{"compound": "Sr2CaSnTe4", "space_group": "P2/m, no. 10", "method": "r2SCAN+rVV10", "unit cell volume (8 atoms) [Å³]": 277.4}
{"compound": "Sr2ZnBiAs", "space_group": "Cmc2_1, no. 36", "method": "PET-OMat-S+D3(BJ) (machine-learned potential)", "unit cell volume (Z = 4) [Å³]": 602.5, "volume per atom [Å³]": 30.13}
{"compound": "Mo2P3", "space_group": "Amm2", "method": "r2SCAN+D3(BJ)-ATM", "unit cell volume (Z = 2) [Å³]": 154.1}
{"compound": "SrPdAsP", "space_group": "Amm2, no. 38", "method": "r²SCAN", "unit cell volume (16 atoms) [Å³]": 368.2}
{"compound": "AgSi2P3", "space_group": "Imm2, no. 44", "method": "r²SCAN", "unit cell volume (Z = 2) [Å³]": 232.6}
{"compound": "ZrTiSiGe", "space_group": "Pmm2, no. 25", "method": "LDA", "unit cell volume (8 atoms) [Å³]": 130.2}
{"compound": "CdI2-type MgI2", "method": "optB86b-vdW", "unit cell volume [Å³]": 102.6, "number of atoms in the cell": 3}
{"compound": "BaSrHfS4", "space_group": "I4mm, no. 107", "method": "PBEsol", "unit cell volume (Z = 2) [Å³]": 364.2, "volume per atom [Å³]": 26.01}
{"compound": "CdS", "space_group": "P4_2/mnm, no. 136", "method": "PET-MAD-S 1.6 (machine-learned potential)", "unit cell volume (Z = 4) [Å³]": 212.3}
{"compound": "LaSc2S3", "space_group": "P-3m1, no. 164", "method": "LDA", "unit cell volume (6 atoms) [Å³]": 113.3, "volume per atom [Å³]": 18.88}
{"compound": "FrInTe2", "space_group": "P6_3/mmc, no. 194", "method": "PET-MAD-S 1.6 (machine-learned potential)", "unit cell volume (8 atoms) [Å³]": 306.6, "volume per atom [Å³]": 38.32}
{"compound": "NaSr2CBr", "space_group": "P4mm", "method": "PET-MAD-S 1.6 (machine-learned potential)", "unit cell volume [Å³]": 148.0, "number of formula units Z": 1, "volume per atom [Å³]": 29.60}
{"compound": "BaLiMg2", "space_group": "P4/mmm, no. 123", "method": "HSE06", "unit cell volume [Å³]": 136.0, "number of formula units Z": 1}
{"compound": "Zn2BN2Cl", "space_group": "C2/c, no. 15", "method": "PBEsol0", "unit cell volume (Z = 4) [Å³]": 328.5}
{"compound": "Tc13ZnSi21P", "space_group": "P-1, no. 2", "method": "r²SCAN", "unit cell volume [Å³]": 970.6, "number of formula units Z": 2}
{"compound": "Ni2Ge", "space_group": "P6_3/mmc, no. 194", "method": "BLYP", "unit cell volume [Å³]": 76.25, "number of atoms in the cell": 6}